Calculated properties

DFT (r2SCAN) gives the (011) Ca3Cu4Si4 surface in Immm, #71 a vacuum work function of 2.70 eV. DFT (r2SCAN) gives the (0001) TlNi3S3 surface in R-3, #148 (ISPIN = 1) a vacuum work function of 3.17 eV. DFT (r2SCAN) predicts that the (11-20) Sc6IrTe2 surface in P-62m, #189 (top layer 2 Sc, then IrTe2) has a vacuum work function of 2.95 eV. DFT (r2SCAN) predicts that the (001) YbPd2Si2 surface in I4/mmm, #139 (top layer half a layer of Yb, then Si) has a vacuum work function of 2.75 eV. DFT (r2SCAN) predicts that the (010) Sr3Au2Ga4 surface in C2/m, #12 (6.7 Å thick film) has a vacuum work function of 3.19 eV. DFT (r2SCAN) predicts that the (210) Mg2InGa2 surface in P4/mbm, #127 (top layer In, then Ga) has a vacuum work function of 3.96 eV. DFT (PBEsol) predicts that the (110) Fe2Co3Pt5 surface in P4/mmm, #123 (3.8 Å thick film) has a vacuum work function of 5.21 eV. hybrid DFT (HSE06) predicts that the (100) Ca2Rh2Sb surface in C2/c, #15 (19.2 Å thick film) has a vacuum work function of 3.28 eV. DFT (r2SCAN) predicts that the (100) surface of Ta2Si in I4/mcm (ending in Ta over Ta) has a vacuum work function of 3.89 eV. DFT (r2SCAN) gives the (110) C15 TaCo2 surface (top layer TaCo, then Co) a vacuum work function of 4.24 eV. DFT (r2SCAN) predicts that the (114) surface of η-Mn3N2 in I4/mmm has a vacuum work function of 3.74 eV. DFT (r2SCAN) predicts that the (100) face of tetrapalladium sulfide (Pd4S) in P-421c, #114 (top layer half a layer of S, then Pd) has a vacuum work function of 5.11 eV. DFT (r2SCAN) gives the (10-10) GdRh3B2 surface in P6/mmm, #191 (top layer GdRh, then B) a vacuum work function of 4.11 eV. DFT (r2SCAN) gives the (10-12) surface of Ca5Cr3O13 in P63/m a vacuum work function of 4.63 eV. r²SCAN+rVV10 gives the (0001) Ti4Ge2N7 surface in R-3m, #166 a vacuum work function of 5.38 eV. DFT (r2SCAN) gives the (100) surface of Fe3Ir in Fm-3m (ending in FeIr over 2 Fe) a vacuum work function of 4.26 eV. DFT (r2SCAN) predicts that the (111) NbW surface in Cmmm, #65 has a vacuum work function of 4.60 eV. DFT (r2SCAN) gives the (001) WAl4 surface in Cm, #8 (top layer Al, then W) a vacuum work function of 4.30 eV. DFT (r2SCAN) predicts that the (0001) Sc9Al3N2 surface in P-3m1, #164 (top layer Sc3Al, then N, Sc3Al and N) has a vacuum work function of 3.84 eV. DFT (r2SCAN) predicts that the (10-11) surface of Tl in P63/mmc (ending in Tl over Tl) has a vacuum work function of 3.40 eV. Experiment gives Tl (P63/mmc) a work function of 3.7 eV (average of many determinations). HISS predicts that the (100) marcasite-type osmium ditelluride surface (15.8 Å thick film) has a vacuum work function of 4.69 eV. DFT (r2SCAN) predicts that the (01-16) Fe7Ru2Si9 surface in P-3m1, #164 (ISPIN = 1) has a vacuum work function of 4.95 eV. DFT (r2SCAN) predicts that a (110) thin film of IrCu (approximately 8 Å in thickness, {110}-oriented with respect to the parent tetragonal axes) has a vacuum work function of 5.19 eV. DFT (r2SCAN) predicts that the (100) CeAu2Al2 surface in P4/nmm, #129 has a vacuum work function of 4.03 eV. r²SCAN+D3(BJ)-ATM gives the (110) Rh3Cu7 surface in C2/m, #12 (14.1 Å thick film) a vacuum work function of 4.71 eV. hybrid DFT (HSE06) gives the (001) face of cerium monoxide (CeO) in Fm-3m, #225 (9.8 Å thick film) a vacuum work function of 2.11 eV. BEEF-vdW predicts that a (10-10) film of Mg6MnGa2 (about 14 Å thick (on the ordered crystal's own axes), with Al for the outermost Ga) has a vacuum work function of 4.04 eV. DFT (r2SCAN) predicts that the (111) ScNi surface in Pm-3m, #221 (top layer Ni, then Sc) has a vacuum work function of 3.83 eV. DFT (r2SCAN) predicts that the (001) SrGa4 surface in I4/mmm, #139 (top layer Ga, then 2 Ga) has a vacuum work function of 4.11 eV. DFT (PBEsol) gives the (100) Li3Ta8Ir8Al3Sn5 surface in Pmm2, #25 a vacuum work function of 4.19 eV. DFT (r2SCAN) gives the (100) surface of Nb6SbTe in Pm-3 (ending in half a plane of Nb2Te over Nb) a vacuum work function of 3.77 eV. DFT (PBEsol) predicts that the (010) surface of Pb4SSe3 in C2/m (6.4 Å film) has a vacuum work function of 4.32 eV.